Simulation summary

formula	space group	method	conventional cell volume (12 atoms) [Å³]	volume per atom [Å³]
HfTaAl2	P3m1	DFT-PBE	221.6	18.47